Calculated properties

Within hybrid DFT (HSE06), KNbO3 (space group Amm2) is found to have a conventional cell volume (10 atoms) of 129.5 Å³.
Within r2SCAN+D3(BJ), Ba3Bi2O8 (space group R-3m) is found to have a conventional cell volume (hexagonal axes, Z = 3) of 714.7 Å³.
Within DFT (PBEsol), half-Heusler MgAgSb is found to have a cell volume V (Z = 4) of 271.3 Å³.
Within r2SCAN+rVV10, CdZnIn4Se4S4 (space group F-43m) is found to have a volume of the conventional unit cell of 1330 Å³ and a number of atoms in the cell of 56.
Within DFT (PBEsol), PtPd4Zn5 (space group P4/mmm) is found to have a cell volume of 137.7 Å³ and a number of formula units Z of 1.
Within Stillinger-Weber (force field), ZnCdS2 (space group P-4m2) is found to have a volume of the conventional unit cell of 88.63 Å³ and a number of formula units Z of 1.
TiNbO4 (space group I-4m2) was studied in DFT (PBE), where its unit cell volume equals 150.8 Å³ and its number of atoms in the cell equals 12.
Within DFT (PBEsol), HfTiRuCu (space group P4mm) is found to have a conventional cell volume (Z = 1) of 60.92 Å³.
Cs2Sb (space group Pnma) was studied in r2SCAN0, where its unit-cell volume (Z = 8) equals 1175 Å³.
Within SevenNet-l3i5 (machine-learned potential), Ga2CO (space group P-6m2) is found to have a cell volume of 47.43 Å³ and a number of atoms in the cell of 4.
Within PBE+D3(BJ), AlB5N6 (space group Amm2) is found to have a unit-cell volume (Z = 2) of 236.7 Å³.
Within DFT (r2SCAN), HfOS (space group P4/nmm) is found to have a volume of the unit cell of 80.94 Å³ and a number of atoms in the cell of 6.